[PBEsol] SiGe5P8 (Pm): volume of the conventional unit cell (14 atoms) = 311.0 Å³
[LDA] ε-HfH2 (I4/mmm, no. 139): cell volume V (6 atoms) = 49.70 Å³
[r²SCAN+U+rVV10] Ra8Y4CuMo3O24 (I4/mmm): volume of the conventional unit cell (80 atoms) = 1218 Å³
[MACE-MPA-0 (machine-learned potential)] Ga2LaYO6 (gallium lanthanum yttrium oxide) (R32, no. 155): unit-cell volume (hexagonal axes) = 353.5 Å³, number of atoms in the cell = 30, volume per atom = 11.78 Å³
[r²SCAN+rVV10] ordered WTe1.5Se0.5 (Pm, no. 6): volume of the conventional unit cell (6 atoms) = 153.0 Å³, volume per atom = 25.50 Å³
[rev-vdW-DF2] ε-GaTe: unit cell volume (8 atoms) = 247.0 Å³
[r2SCAN] SrSmIr intermetallic (Pbcm, no. 57): unit cell volume (12 atoms) = 354.1 Å³, volume per atom = 29.51 Å³
[HSE06] SnPbSeTe (Pmm2, no. 25): volume of the unit cell (Z = 1) = 129.0 Å³
[rev-vdW-DF2] h-BN (P63/mmc, no. 194): cell volume V (4 atoms) = 35.88 Å³
[r2SCAN] Zn3(PO4)2 (P21/c, no. 14): volume of the conventional unit cell = 291.2 Å³, number of atoms in the cell = 26
[PET-MAD-S 1.6 (machine-learned potential)] Mg4CdSe5 (magnesium cadmium selenide) (R3m, no. 160): cell volume V (hexagonal axes) = 806.0 Å³, number of formula units Z = 3, volume per atom = 26.87 Å³
[SevenNet-0 (machine-learned potential)] CsBaAs (cesium barium arsenide) (P-62m, no. 189): volume of the unit cell (9 atoms) = 374.2 Å³
[r²SCAN+rVV10] Na3AlBr6 (R3): unit cell volume (hexagonal axes, 30 atoms) = 808.2 Å³
[r2SCAN] MoB (I41/amd): unit cell volume (16 atoms) = 164.6 Å³
[r2SCAN] PrOs2Si2 (I4/mmm): volume of the unit cell (10 atoms) = 175.6 Å³, volume per atom = 17.56 Å³
[r²SCAN+rVV10] trigonal FeGa2S4: unit cell volume (Z = 1) = 139.7 Å³
[SevenNet-l3i5 (machine-learned potential)] LiRuO3 (lithium ruthenium oxide) (R-3, no. 148): volume of the unit cell (hexagonal axes) = 328.5 Å³, number of formula units Z = 6
[optB88-vdW] Rb2LiIrI6 (rubidium lithium iridium iodide) (P-3m1, no. 164): conventional cell volume = 382.9 Å³, number of formula units Z = 1, volume per atom = 38.29 Å³
[r2SCAN] CuMg31O32 (copper magnesium oxide) (P4/mmm, no. 123): unit cell volume = 595.2 Å³, number of formula units Z = 1
[r2SCAN] SrCr2C2 (strontium chromium carbide) (I4/mmm, no. 139): conventional cell volume (Z = 2) = 145.5 Å³
[r2SCAN] CaCd3O4 (calcium cadmium oxide) (Pm-3m, no. 221): unit cell volume (Z = 1) = 105.4 Å³
[PET-OMAD-S (machine-learned potential)] FeGa3 intermetallic (P42/mnm, no. 136): volume of the unit cell (Z = 4) = 246.5 Å³, volume per atom = 15.40 Å³
[RPBE] tetragonal SnP: unit-cell volume (4 atoms) = 94.34 Å³, volume per atom = 23.58 Å³
[PBEsol] Pb5C4Ge (Imm2): volume of the conventional unit cell (Z = 2) = 412.0 Å³, volume per atom = 20.60 Å³